Formula  Space group  Method  Remark  Result
ZrW7Si16O48  C2  r²SCAN+U  the magnetic order is undecided  magnetic moment 14.00 μB/formula unit
VNbO4  P-421m  DFT-PBE  other calculations of this phase find no net moment  total magnetic moment per formula unit 2.00 μB
Ta3Ru5B2  P4/mbm  DFT-PBEsol  -  magnetic moment per formula unit 0.00 μB
MgZn2N2  P-3m1  DFT-r2SCAN  -  magnetic moment 0.00 μB/formula unit
SrZnSi  P63/mmc  DFT-HSE06  -  total spin moment 0.00 μB per formula unit
LiHfSe2  P3m1  DFT-r2SCAN  -  total spin moment 0.00 μB per formula unit
NaTl2GaF6  Fm-3m  DFT-r2SCAN  -  magnetic moment 0.00 μB per formula unit
GdSiO  R-3m  DFT-r2SCAN  -  net moment 0.00 μB/formula unit
ScNiSi2  Cmcm  DFT-r2SCAN  -  magnetic moment 0.00 μB/formula unit
YV2SbO6  R3  PBE+U  -  total spin moment 0.00 μB per formula unit
TcClF3  P-4c2  DFT-r2SCAN  -  total spin moment 0.00 μB per formula unit
V2H  P42/mmc  DFT-r2SCAN  -  magnetic moment 0.82 μB/formula unit
Na4PdSe2S  C2/m  optB86b-vdW  -  net magnetic moment 0.00 μB per formula unit
(CNBr)(CNCl)  Pmmn  r²SCAN+D4  -  magnetic moment per formula unit 0.00 μB
Ag2Ga2AlO5(OH)  P21/m  DFT-r2SCAN  -  magnetic moment 0.00 μB/formula unit
TaNb3Mn2Ru6  I4mm  DFT-PBEsol  another spin order may be lower  net moment 8.66 μB per formula unit
Si2CN2H2  Aea2  r²SCAN+D4  -  net magnetic moment 0.00 μB per formula unit
MnZnF4  P-1  r²SCAN+rVV10  not the ground state  net magnetic moment 5.00 μB/formula unit
Mg3Cr2N6  P1  DFT-r2SCAN  -  magnetic moment 0.00 μB per formula unit
CeOs2B2  Fddd  DFT-r2SCAN  the magnetic order is undecided  magnetic moment 0.48 μB per formula unit
AgCuFe2Te4  I-4  r²SCAN+rVV10  -  total spin moment 0.00 μB/formula unit
PaO2Br  Cmcm  DFT-r2SCAN  -  magnetic moment per formula unit 0.00 μB
Na2PuCl6  C2/m  DFT-HSE06  another spin order may be lower  total spin moment 4.00 μB per formula unit
Co4MgGe  P-6m2  DFT-r2SCAN  another spin order may be lower  magnetic moment 6.29 μB per formula unit
Cs3AgAu3  Cmcm  r²SCAN+rVV10  -  magnetic moment 0.00 μB/formula unit
Nb2WVS8  Cmmm  r²SCAN+rVV10  another spin order may be lower  net moment 1.76 μB per formula unit
Pb2SnBr6  I4/mmm  r²SCAN+rVV10  -  magnetic moment 0.00 μB per formula unit
GeS3  C2/m  r²SCAN+rVV10  -  net magnetic moment 0.00 μB/formula unit
Cs2Te  P42/mnm  DFT-PBE  -  total spin moment 0.00 μB/formula unit
NiGaS2Cl  R3m  r²SCAN+rVV10  the magnetic order is undecided  net moment 0.00 μB per formula unit
ZnAu2Br4  Ima2  r²SCAN+rVV10  -  net moment per formula unit 0.00 μB
KV3S6  P-62m  DFT-r2SCAN  -  net moment per formula unit 0.00 μB